- KAcTiO4 (P4/nmm): DFT-r2SCAN calculated least direct gap with spin-orbit coupling 2.89 eV
- PTeSe3 (P21/c): r²SCAN+rVV10 calculated least direct gap with spin-orbit coupling 1.10 eV
- CsRb2Pb2F7 (C2/m): DFT-r2SCAN calculated least direct gap with spin-orbit coupling 3.17 eV
- Bi2CuSbS5 (Cmc21): DFT-r2SCAN calculated least direct gap with spin-orbit coupling 0.38 eV
- K2LiGaSb2 (Ibam): r²SCAN+rVV10 calculated least direct gap with spin-orbit coupling 0.51 eV
- CaSnF6 (P312): DFT-r2SCAN calculated least direct gap with spin-orbit coupling 6.60 eV
- Rb6IBr5 (C2/m): r²SCAN+rVV10 calculated least direct gap with spin-orbit coupling 4.36 eV
- Pb2Al2Si2O9 (Pbcn): DFT-r2SCAN calculated least direct gap with spin-orbit coupling 2.98 eV
- TlGaMo2O8 (P-3m1): DFT-r2SCAN calculated least direct gap with spin-orbit coupling 4.44 eV
- MgHg3Te4 (Pmn21): r²SCAN+rVV10 calculated least direct gap with spin-orbit coupling 0.21 eV
- Pb(AsF6)2 (P-4m2): r²SCAN+rVV10 calculated least direct gap with spin-orbit coupling 5.75 eV
- KYTeSe (R3m): r²SCAN+rVV10 calculated least direct gap with spin-orbit coupling 2.47 eV
- TlLa2Cl7 (C2/m): r²SCAN+rVV10 calculated least direct gap with spin-orbit coupling 4.34 eV
- tetragonal zircon bismuth vanadate (I41/amd): DFT-r2SCAN calculated least direct gap with spin-orbit coupling 2.66 eV
- SbS6IF6 (P2/c): r²SCAN+rVV10 calculated least direct gap with spin-orbit coupling 1.79 eV
- CsTlMo2O8 (P-3m1): DFT-r2SCAN calculated least direct gap with spin-orbit coupling 3.69 eV